DFT results

rVV10 run on SnSi₇ (P4̄m2) finished: unit cell volume = 179.1 Å³, number of formula units Z = 1, volume per atom = 22.38 Å³